1. TaCo₄Al₃ (100) in I4/mmm, tetragonal, 10.2 Å thin film: DFT (r2SCAN) density of states within about 0.2 eV of the Fermi level 0.415 states/eV per atom, spin polarisation near the Fermi level 23.10 %, largest spin moment on one atom 1.128 μB
2. hexagonal perovskite Ba₃MgIr₂O₉: DFT (r2SCAN) shear modulus 58.7 GPa, Young's modulus 152 GPa, Poisson ratio 0.29, density 7.86 g/cm³, hydrostatic bulk modulus 121 GPa, universal anisotropy index 0.31